## TaVO4 (space group P2/c), (11-1) surface, slab: large
the study of adsorption in HSE06 (starting from r²SCAN+rVV10's structures) results
HSE06-calculated hydrogen adsorption energy ΔE_H: -0.20 eV